Simulation summary

* NaLiBeO2 (space group Pbcm): r2SCAN+rVV10 magnetic moment per atom 0.0 Bohr magnetons per atom
* Ca₃CSb (space group Pm3̄m): PBE magnetic moment per atom 0.0 Bohr magnetons per atom
* GaAuCd₂O₄ (space group P3̄m1): PBE magnetic moment per atom 0.0 Bohr magnetons per atom
* VAg₂F₆ (space group P1̄): r2SCAN+U magnetic moment per atom 0.1 Bohr magnetons per atom
* NpMgCsSe₂S (space group Cmcm): r2SCAN magnetic moment per atom 0.7 Bohr magnetons per atom
* BaSi2 (space group P6/mmm): r2SCAN magnetic moment per atom 0.0 Bohr magnetons per atom
* CoSbTe (space group P2₁/c): r2SCAN magnetic moment per atom 0.0 Bohr magnetons per atom
* HfIrSi (space group P-62m): r2SCAN magnetic moment per atom 0.0 Bohr magnetons per atom